Computed values

Q: What does r2SCAN meta-GGA give for orthorhombic La$_2$CuN (space group No. 63)?
A: The elastic modulus c$_{11}$ is 110 GPa, the elastic modulus c$_{12}$ is 55.7 GPa, the elastic modulus c$_{13}$ is 46.1 GPa, the elastic modulus c$_{22}$ is 107 GPa, the elastic modulus c$_{23}$ is 61.8 GPa and the elastic modulus c$_{33}$ is 121 GPa.

Q: What does r2SCAN meta-GGA give for the (111) surface of NpOs2 (space group Fd-3m) (ending in half a plane of Np over Os)?
A: The vacuum work function is 3.6 eV.

Task: estimate the r2SCAN+rVV10 result for Rb$_2$PaF$_7$(001) (C2/c)/gadolinium tantalate (11$\bar{1}$) (P2/c).
Answer: work of separation W$_{sep}$ 0.98 J/m^2, shortest interfacial contact distance 2.05 Å and interface dipole Δ -1.00 eV

Task: estimate the r2SCAN meta-GGA result for tetragonal Al$_7$N$_2$P$_5$ (space group No. 119) (remark: doubtful).
Answer: k at 589 nm 0.083

Task: estimate the r2SCAN+DMFT at 600 K result for triclinic GeVO$_4$ (space group No. 2).
Answer: share of the density of states projected onto magnetic ions at the poorer edge of that gap 83 %

Q: What does HSE06 hybrid DFT give for the (01-12) surface of 57R-SiC (space group R3m) (ending in SiC (out of Si4C4) over half a plane of Si4C4, Si3C3 (out of Si4C4), Si2C2 (out of Si3C3) and Si4C4, from the bulk band edges)?
A: The surface electron affinity χ is 3.4 eV.
When SiC (4H, P63mc) is measured, the surface electron affinity is 3.55 eV.

Q: What does r2SCAN meta-GGA give for monoclinic SrP$_7$ (space group No. 14)?
A: The enthalpy of formation is -0.4 eV/atom.

Q: What does r2SCAN meta-GGA give for cubic Y$_4$PdAl$_{12}$ (space group No. 229)?
A: The Im ε$_{inter}$ at ħω = 0.5 eV is 97, the Im ε$_{inter}$ at ħω = 0.75 eV is 57, the Im ε$_{inter}$ at ħω = 1 eV is 43, the Im ε$_{inter}$ at ħω = 1.25 eV is 33, the Im ε$_{inter}$ at ħω = 1.5 eV is 28 and the Im ε$_{inter}$ at ħω = 2 eV is 25.

Q: What does r2SCAN+rVV10 give for F-43m ZnTe(111)A on P-3m1 Ge2Sb2Te5(0001), fit 2?
A: The work of separation W$_{sep}$ is 0.370 J/m^2, the shortest interfacial contact distance is 2.96 Å and the interface dipole Δ is 0.347 eV.

Q: What does r2SCAN meta-GGA give for orthorhombic SrMg$_5$Pt$_2$ (space group No. 71)?
A: The elastic modulus c$_{11}$ is 75.0 GPa, the elastic modulus c$_{12}$ is 37.1 GPa, the elastic modulus c$_{13}$ is 35.2 GPa, the elastic modulus c$_{22}$ is 107 GPa, the elastic modulus c$_{23}$ is 34.1 GPa and the elastic modulus c$_{33}$ is 71.4 GPa.

Task: estimate the HSE06 hybrid DFT result for a strontium monovacancy (VSr) in trigonal SrSnTeO$_6$ (space group No. 149).
Answer: (-2/+1) transition level above the valence band 1.49 eV and (-2/+1) transition level below the conduction band 3.11 eV

Task: estimate the r2SCAN+rVV10 shifted to the HSE06 gap result for glycine silver nitrate (C2H5AgN2O5) (space group P21, no. 4).
Answer: refractive index at 589 nm for light polarized along b 1.70, n(589 nm) nearly ⊥ ab 1.72 and n(589 nm) at 9° from the a axis 1.85

Task: estimate the r2SCAN meta-GGA result for the monoclinic Fe$_8$Co$_2$Si(100) surface (space group No. 12).
Answer: surface energy γ 2.7 J/m^2

Q: What does r2SCAN meta-GGA give for the tetragonal V$_2$Ru(103) surface (space group No. 139) (V$_2$Ru termination above V$_2$Ru)?
A: The out-of-plane displacement of outer vanadium atoms (positive away from the slab centre) is -0.01 Å and the out-of-plane displacement of outer ruthenium atoms (positive away from the slab centre) is -0.16 Å.

Q: What does r2SCAN and r2SCAN+rVV10 give for orthorhombic In$_3$PS$_3$ (space group No. 31)?
A: The total (electronic + ionic) dielectric constant is 11.

Q: What does HSE06 hybrid DFT give for PdNiCuSn (space group Pmmm) (+2.4% shear strain between [001] and [010])?
A: The lowest zone-center optical phonon frequency (negative if imaginary) is 115.1 cm⁻¹.

Task: estimate the MACE-MPA-0+D3(BJ) (machine-learned potential) result for the cubic CdZrF$_6$(001) surface (space group No. 225) (film 4.2 angstroms in thickness).
Answer: surface energy γ 0.5 J/m^2

Q: What does r2SCAN with HSE06 band edges give for substitutional nitrogen on the selenium site (NSe) in monoclinic Zn$_3$Se$_2$S (space group No. 9) (4a site at x = 0.38, y = 0.08, z = 0.13, growth conditions giving the lowest defect formation energy)?
A: The formation energy with the Fermi level at midgap is 1.67 eV.

Q: What does r2SCAN meta-GGA give for the (001) surface of Zr6Rh2N (space group C2/m) (ending in Zr over Rh)?
A: The vacuum work function is 3.0 eV.

Q: What does r2SCAN meta-GGA give for the tetragonal MnCo$_2$Al$_3$(103) surface (space group No. 123) (MnCo$_2$Al$_3$ termination above MnCo$_2$Al$_3$)?
A: The out-of-plane displacement of outer cobalt atoms (positive away from the slab centre) is -0.05 Å and the out-of-plane displacement of outer manganese atoms (positive away from the slab centre) is 0.10 Å.

Q: What does HSE06 hybrid DFT give for hexagonal Rb$_6$MgO$_4$ (space group No. 186)?
A: The calculated E$_g$ (direct) is 2.63 eV and the calculated E$_{gap}$ with SO coupling is 2.63 eV.

Q: What does r2SCAN meta-GGA give for tetragonal La$_2$TaIr$_4$Si$_3$ (space group No. 115)?
A: The Im ε$_{inter}$ at ħω = 3 eV is 15 and the Im ε$_{inter}$ at ħω = 5 eV is 12.

Task: estimate the r2SCAN meta-GGA result for SrMgZn2Ga2 (space group P-3m1).
Answer: density of states at the Fermi energy 0.31 per eV per atom

Task: estimate the r2SCAN meta-GGA result for cubic Ti$_3$AlB (space group No. 221).
Answer: enthalpy of formation -0.5 eV/atom

Task: estimate the r2SCAN+rVV10 shifted to the HSE06 gap result for rhombohedral RbSmTe$_2$ (space group No. 166).
Answer: long-wavelength limit of the optical refractive index n$_∞$ 2.47, electronic part of the relative permittivity (ε$_{el}$) 6.12, refractive index at a wavelength of 589 nm 2.78, long-wavelength Δn 0.162, birefringence at 589 nm 0.296 and photon energy hν at the 1 per micron onset of direct absorption 2.77 eV

Q: What does r2SCAN meta-GGA give for cubic Mg$_3$Ir$_3$Si$_8$ (space group No. 216)?
A: The Im ε$_{inter}$ at ħω = 3 eV is 14 and the Im ε$_{inter}$ at ħω = 5 eV is 12.

Q: What does r2SCAN+SOC give for p-type carriers in cubic Sr$_6$ZrO$_8$ (space group No. 225)?
A: The thermopower at 600 K for a doping level of 1e+18 cm⁻³ is 843 μV K⁻¹, the thermopower at 600 K for a doping level of 1e+19 cm⁻³ is 645 μV K⁻¹, the thermopower at 600 K for a doping level of 1e+20 cm⁻³ is 447 μV K⁻¹ and the thermopower at 600 K for a doping level of 1e+21 cm⁻³ is 250 μV K⁻¹.

Q: What does HSE06 hybrid DFT give for Ba7Nb(BO3)6 (space group R-3)?
A: The calculated band gap E$_g$ is 2.2 eV.

Task: estimate the GGA-PBEsol result for Cs2TaBr3ClI2 (space group Fmm2).
Answer: K$_0$ 11 GPa

Task: estimate the r2SCAN+rVV10 result for Mo$_3$Ge(111) (Pm$\bar{3}$n)/praseodymium oxyselenide (0001) (P$\bar{3}$m1) (remark: this method failed a lab check: work of separation).
Answer: work of separation W$_{sep}$ 2.96 J/m^2

Q: What does r2SCAN+rVV10 give for Zr$_3$Te(110) (I$\bar{4}$)/BiGaO$_3$(001) (Pcca)?
A: The shortest interfacial contact distance is 1.95 Å and the interface dipole Δ is -1.61 eV.

Q: What does r2SCAN+U give for AgNiF4 (space group P21/c)?
A: The electron DOS mass m$_{de}$ is 8.1 m0, the conduction band effective density of states N$_c$ at 300 K is 5.7e+20 per cm³, the energy distance to the next-lowest conduction band with the same spin orientation is 3.82 eV, the m$_h$ is 2.4 m0, the valence-band density-of-states effective mass is 4.2 m0 and the N$_V$ (300 K) is 2.2e+20 per cm³.